{"compound": "TaVO4", "space_group": "I41md", "system": "start: r²SCAN", "method": "G₀W₀@r2SCAN", "splitting of the conduction edge between the spins by G0W0 from r2SCAN [eV]": 0.62, "splitting of the valence edge between the spins by G0W0 from r2SCAN [eV]": 2.56}